Computed values

1. BaSrSn2N4 (space group I-4, #82): r²SCAN unit-cell volume 285.0 Å³, number of formula units Z 2, volume per atom 17.81 Å³